First-principles data

We ran r2SCAN with HSE06 band edges on Nb_Hf in Hf₃GeO₈ in No. 215 and found that its spectral width of the emission at T = 300 K (h⁺ capture, initial q = 0) is 0.58 eV.
We ran r2SCAN+rVV10 on TaSc₂S₅ in No. 12 and found that its enthalpy of formation is -1.75 eV atom⁻¹.
We ran r2SCAN on Rb2CmNb2O7 in Cmcm and found that its Nb quadrupolar coupling constant CQ (absolute value) is 25.1 MHz and its highest ν_NQR(Nb) is 4.13 MHz.
When MnCrSbF6 in C2/c is calculated with r2SCAN+U, the Mn spin moment magnitude (with SOC) is 4.22 μB, the Cr spin moment magnitude (with SOC) is 3.05 μB and the Sb spin moment magnitude (with SOC) is 0.18 μB.
We ran HSEsol on NbHf₂TiO₈ in No. 21 and found that its maximum site-projected spin moment is 0.733 μB.
When NpTl₃Sb₃Se₈ in No. 166 is calculated with r2SCAN+rVV10, the energy above the convex hull is 32 meV/atom, the atomisation energy per atom is 3.41 eV atom⁻¹, the crystal density is 6.84 g/cm^3 and the ΔHf (incl. SOC) is -0.587 eV atom⁻¹.
When the (10-10) face of MgCa₂BaSi₂O₈ in No. 147 (terminated by a half-occupied layer of BaMg, with O beneath, from the bulk band edges) is calculated with r2SCAN, the surface ionization potential is 4.92 eV.
We ran r2SCAN on LaPd2Zn in Pnma and found that its PDOS(EF) of lanthanum 5d orbitals per eV per atom of La is 0.89, its PDOS(EF) of lanthanum 4f orbitals per eV per atom of La is 0.091, its PDOS(EF) of palladium 4d orbitals per eV per atom of Pd is 0.14 and its PDOS(EF) of zinc 3d orbitals per eV per atom of Zn is 0.011.
We ran r2SCAN on ordered Ba₀.₇₅Sr₀.₂₅SnO₃ in No. 47 and found that its bulk modulus is 161 GPa.
We ran r2SCAN+rVV10 on Ag₃K₂FrAs₂ in No. 166 and found that its mean net atomic charge of Fr from Bader analysis is 0.71 e, its mean net atomic charge of K from Bader analysis is 0.77 e, its mean net atomic charge of Ag from Bader analysis is -0.13 e and its mean net atomic charge of As from Bader analysis is -0.92 e.
When ordered K₁.₅Na₀.₅NpTe₃ in No. 12 is calculated with r2SCAN+rVV10, the atomisation energy per atom is 3.65 eV atom⁻¹, the crystal density is 5.32 g/cm^3 and the ΔHf (incl. SOC) is -1.244 eV atom⁻¹.
We ran HSE06 on TaRuO₄ in No. 109 and found that its computed smallest valence-to-conduction band separation at the same k-point is 1.73 eV.
We ran PET-OMAD-S (machine-learned potential) on Mo2RuIr5Al4 in I4/mmm and found that its speed of sound (shear waves, polycrystal) is 3.178 km/s and its Debye temperature from elastic constants is 440.1 K.
When Bi₂HfBa in No. 166 (-1% equibiaxial strain in (0001)) is calculated with HSE06, the lowest Γ-point phonon frequency excluding acoustic modes (imaginary reported as negative) is 71.89 cm^-1.
We ran r2SCAN+U on NbFeBa₂O₆ in No. 194 (T/K = 300) and found that its phonon frequency below which 50% of the heat is carried is 58 cm^-1 and its phonon frequency below which 90% of the heat is carried is 202 cm^-1.
We ran r2SCAN on PuSi₂ in No. 191 and found that its ρλ along the worst axis is 48.1 ×10⁻¹⁶ Ω m².
We ran HSE06 on TcLi₂Na₂O₄ in No. 12 and found that its computed smallest valence-to-conduction band separation at the same k-point is 3.09 eV.
We ran HSE06 on C2H8N4O4Se in P-1 and found that its computed bandgap energy is 5.78 eV.
We ran r2SCAN on ordered Ba₀.₈Ca₀.₂ZrO₃ in No. 121 and found that its average volume per atom is 14.5 A^3/atom.
When Pt₂MnMg in No. 47 (+1.5% strain applied along the [110] axis) is calculated with r2SCAN, the density of electronic states g(E) within roughly 0.4 eV on either side of the Fermi level is 0.276 states/eV per atom, the highest Γ-point phonon frequency of the simulation cell is 299.9 cm^-1, the maximum site-projected spin moment is 4.218 μB, the strain energy per atom is 1.434 meV/atom and the σ (uniaxial, tension positive) is 2.093 GPa.
We ran PET-OMat-S (machine-learned potential) on SnLi₂SSe₂ in No. 44 and found that its lowest Γ-point phonon frequency excluding acoustic modes (imaginary reported as negative) is 52.39 cm^-1.
We ran r2SCAN on Ta2VPt in P42/mmc and found that its D(EF) with spin-orbit interaction is 0.72 per eV per atom and its atomization energy per atom with SOC is 6.67 eV atom⁻¹.
We ran r2SCAN+rVV10 on PrTeCl in P4/nmm (at 600 K) and found that its cubic anharmonic force as a percentage of the harmonic force at classical thermal displacements is 23, its percentage contribution of four-phonon processes to the scattering of heat-carrying phonons is 14 and its percentage contribution of tunneling to thermal conductivity is 7.
When ZrAl2Ge2 in Cmcm is calculated with r2SCAN, the dNN(Al–Ge) is 2.70 angstrom, the closest Ge–Ge contact distance is 2.71 angstrom and the dNN(Zr–Ge) is 2.82 angstrom.